Computed values

Within r2SCAN+U, CuTiO3 in C2/m is found to have a conventional cell volume of 233.6 Å³ and a number of formula units Z of 4. Within DFT-PBEsol, RbK3Cl4 in Pm-3m is found to have a unit-cell volume of 254.1 Å³ and a number of formula units Z of 1. Within DFT-r2SCAN, InSbO4 in P2/c is found to have a unit-cell volume of 145.0 Å³ and a number of atoms in the cell of 12. Within PBEsol+D3(BJ), GaAlP2 in R3m is found to have a unit cell volume (hexagonal axes) of 241.1 Å³, a number of formula units Z of 3 and a volume per atom of 20.09 Å³. Within r2SCAN+rVV10, La2Te in I4/mmm, no. 139 is found to have a volume of the conventional unit cell (12 atoms) of 381.1 Å³ and a volume per atom of 31.76 Å³. Within DFT-r2SCAN, ordered Sr0.75Ca0.25 in P4/mmm, no. 123 is found to have a unit cell volume of 212.7 Å³ and a number of atoms in the cell of 4. Within DFT-r2SCAN, CaSc2Au4Zn in R-3m, no. 166 is found to have a cell volume V (hexagonal axes) of 474.2 Å³ and a number of formula units Z of 3. Within MACE-MPA-0 (machine-learned potential), BiAlAsSb in R3m, no. 160 is found to have a unit cell volume (hexagonal axes) of 310.6 Å³, a number of atoms in the cell of 12 and a volume per atom of 25.89 Å³.